Computed values

| Formula | Symmetry | Theory | Remark | Result |
|---|---|---|---|---|
| NaClO4 | I41/a | PBE0 | - | unit cell volume 318.7 Å³; number of formula units Z 4; volume per atom 13.28 Å³ |
| K4Au6S5 | No. 190 | r2SCAN+rVV10 | - | unit cell volume (30 atoms) 774.6 Å³ |
| CsKNa2Se2 | No. 115 | PBEsol+D3 | - | unit cell volume 208.1 Å³; number of atoms in the cell 6 |
| AgPdGa | No. 187 | HSE | - | unit cell volume 48.13 Å³; number of atoms in the cell 3 |
| CrF6 | R-3 | DFT-LDA | - | unit cell volume (hexagonal axes) 230.1 Å³; number of atoms in the cell 21; volume per atom 10.96 Å³ |
| RuGe | No. 221 | r²SCAN | - | unit cell volume (2 atoms) 27.26 Å³ |
| IrCo5Ni | I4mm | r²SCAN | doubtful | unit cell volume 159.6 Å³; number of formula units Z 2 |
| Ga2Al2C3 | No. 166 | HSE | - | unit cell volume (hexagonal axes) 250.3 Å³; number of formula units Z 3 |
| Ba2AuN | Fd-3m | r2SCAN+rVV10 | - | unit cell volume 1780 Å³; number of formula units Z 16 |
| NpSb | Fm-3m | PET-OMat-S (machine-learned potential) | - | unit cell volume 244.9 Å³; number of atoms in the cell 8 |
| TaVNb2W2C6 | No. 38 | MACE-MPA-0 (machine-learned potential) | - | unit cell volume 257.0 Å³; number of formula units Z 2 |
| In2NSb | No. 160 | r²SCAN | - | unit cell volume (hexagonal axes, Z = 3) 289.1 Å³ |
| BaPtCd3 | No. 107 | HSE | - | unit cell volume (10 atoms) 265.7 Å³; volume per atom 26.57 Å³ |
| aluminium arsenide (AlAs) | No. 55 | r²SCAN | - | unit cell volume (16 atoms) 373.3 Å³; volume per atom 23.33 Å³ |
| CsDySb2Te5 | No. 62 | r2SCAN+rVV10 | - | unit cell volume 1344 Å³; number of formula units Z 4 |
| lead metatantalate (PbTa2O6) | No. 162 | GGA-PBEsol | - | unit cell volume 129.6 Å³; number of atoms in the cell 9 |
| Cd2SSe | No. 31 | GGA-PBEsol | - | unit cell volume 211.6 Å³; number of formula units Z 2 |
| Ni5Mn3 | No. 139 | MEAM (force field) | doubtful: it relaxed to a cell whose proportions differ from the given one's by over 8% | unit cell volume 184.6 Å³; number of formula units Z 2 |
| C12H16NiO2S8 | No. 2 | rVV10 | - | unit cell volume (Z = 1) 470.1 Å³; volume per atom 12.05 Å³ |
| MgCu2WN4 | No. 121 | r²SCAN | - | unit cell volume (16 atoms) 191.8 Å³; volume per atom 11.98 Å³ |
| K2Mn3F12 | No. 166 | r2SCAN+U | - | unit cell volume (hexagonal axes, Z = 3) 725.7 Å³ |
| Ca3NiN2O | No. 123 | GGA-PBEsol | not the ground state | unit cell volume (7 atoms) 101.7 Å³; volume per atom 14.53 Å³ |
| Ge3Ga3Sb3Se2S | P31m | PBEsol+D3(BJ) | doubtful: it relaxed to a cell whose proportions differ from the given one's by over 8% | unit cell volume 294.0 Å³; number of atoms in the cell 12 |
| Cs2CuNbSe4 | Fddd | r2SCAN+rVV10 | - | unit cell volume 2097 Å³; number of atoms in the cell 64 |